{"formula": "CsEuO2", "sg": "P63/mmc", "xc": "r²SCAN", "mean Bader charge (Cs) [e]": 0.78, "mean Bader charge (Eu) [e]": 1.99, "mean Bader charge (O) [e]": -1.39}
{"formula": "V5WCr4", "sg": "P4/mmm", "xc": "r²SCAN", "shear modulus [GPa]": 64.9, "Young's modulus [GPa]": 170, "Poisson ratio": 0.31, "density [g/cm³]": 8.19, "hydrostatic bulk modulus [GPa]": 148, "universal anisotropy index": 0.91}
{"formula": "Nb12Pt3In", "sg": "Pmmm", "xc": "r²SCAN", "states at Fermi level with spin-orbit coupling [per eV per atom]": 1.13}
{"formula": "orthorhombic lead tin sulfide (PbSnS₂)", "sg": "Pmc2₁", "xc": "r²SCAN+rVV10", "calculated band gap [eV]": 0.99, "experiment": "PbSnS2 (Pnma): optical gap = 1.05 eV"}
{"formula": "rhombohedral molybdenum tribromide", "sg": "R3̄c", "xc": "mBEEF", "remark": "not the ground state", "largest spin moment on one atom [μB]": 2.619}
{"formula": "Nb3AlB8", "sg": "P6/mmm", "xc": "r²SCAN", "field gradient Vzz (Al) [×10²¹ V/m²]": 0.80, "field gradient's asymmetry (Al)": 0.00, "quadrupole coupling size (Al) [MHz]": 2.84, "highest NQR line (Al) [MHz]": 0.853}
{"formula": "NaCl-type cerium monoxide", "xc": "HSE", "density of states within about 0.4 eV of the Fermi level [states/eV per atom]": 0.455}
{"formula": "Ga in place of Ge or Si at the interface of PtSi(110) on Si0.5Ge0.5(111)", "case": "0.63×10¹⁴ per cm²", "xc": "r²SCAN", "remark": "an idealized interface; this method failed its lab check", "segregation energy (from the interior of Si0.5Ge0.5) [eV]": -0.79, "segregation energy (from the interior of PtSi) [eV]": 0.07}
{"formula": "trigonal Ta₃W₂Mo₄ intermetallic", "sg": "P3̄m1", "xc": "r²SCAN+rVV10", "net magnetic moment [μB per atom]": 0.00}
{"formula": "NaInSe2", "sg": "R-3m", "xc": "GGA-PBEsol", "remark": "doubtful", "static dielectric constant": 17.1}
{"formula": "1T-niobium ditelluride", "sg": "P3̄m1", "case": "two-dimensional crystal, 2-layer", "xc": "MVS", "work function [eV]": 4.91}
{"formula": "tetragonal ordered PbS₀.₆Se₀.₄", "sg": "I4/mmm", "case": "(110) surface, thickness t = 6.0 Å", "xc": "MACE-MPA-0 (machine-learned potential)", "surface energy [J/m²]": 0.10}